Simulation summary

With r²SCAN, we obtain for Ba2CaCu2ZnO6 (P4/mmm) a total magnetic moment per formula unit of 0.00 μB. Calculations on BrClO$_4$ (#4) with r²SCAN+D4 yield a total spin moment of 0.00 μB per formula unit. With HSE, we obtain for β-Ni$_2$P$_2$O$_7$ (remark: not the ground state) a total magnetic moment of 4.00 μB/formula unit. With WC, we obtain for VNb2N3 (Immm) (remark: another spin order may be lower) a magnetic moment per formula unit of 1.26 μB. Calculations on Cr2SnO5 (Cmcm) with r²SCAN+U+rVV10 yield a net magnetic moment of 0.00 μB/formula unit. With r²SCAN, we obtain for SrAlSnH (#129) a magnetic moment of 0.00 μB per formula unit. Calculations on Mn₇AuN₂ (P4/mmm, tetragonal) with r²SCAN yield a magnetic moment per formula unit of 16.94 μB. With r²SCAN, we obtain for Mg$_3$AuCd$_3$Ga$_2$ (#189) a net moment of 0.00 μB/formula unit. With r²SCAN, we obtain for TiB$_4$ (#194) a net magnetic moment per formula unit of 0.00 μB. Calculations on Ba2PbGe2 (P4/mbm) with r²SCAN yield a magnetic moment per formula unit of 0.00 μB. Calculations on RhSb3 (Im-3) with r²SCAN yield a net magnetic moment of 0.00 μB/formula unit. With r²SCAN+rVV10, we obtain for Ba$_5$Bi$_2$O$_2$ (#123) a net magnetic moment of 0.00 μB/formula unit. Calculations on Yb$_4$ScAlSi$_4$ (#83) with r²SCAN yield a net moment of 1.68 μB/formula unit. Calculations on Al$_4$B$_6$O$_{15}$ (#4) with r²SCAN+rVV10 yield a net moment of 0.00 μB per formula unit. Calculations on hexagonal BaVSe$_3$ (#194) with r²SCAN+rVV10 yield a magnetic moment of 1.02 μB/formula unit. With r²SCAN, we obtain for Ti$_2$CuIn (#123) a net moment of 0.00 μB per formula unit. Calculations on Ca$_7$Bi$_3$O$_2$ (#65) with rev-vdW-DF2 yield a total spin moment of 0.00 μB per formula unit. Calculations on CdTi(BO$_3$)$_2$ (#148) with HSE yield a magnetic moment of 0.00 μB/formula unit. With r²SCAN, we obtain for MgWO$_4$ (#12) a total spin moment of 0.00 μB per formula unit. With r²SCAN, we obtain for SrNbO$_2$ (#2) a net moment of 0.00 μB per formula unit. Calculations on Nb3Cr3N (Fd-3m) with r²SCAN+rVV10 yield a total spin moment per formula unit of 0.67 μB. With r²SCAN, we obtain for Mn$_3$Ni$_{14}$Be$_8$Si$_3$ (#123) (remark: the magnetic order is undecided) a net magnetic moment per formula unit of 15.01 μB. With r²SCAN+rVV10, we obtain for NiAs-type PtSn (#194) a magnetic moment per formula unit of 0.00 μB. Calculations on Nb2OTe2 (P4/mmm) with r²SCAN+rVV10 yield a magnetic moment of 0.00 μB per formula unit.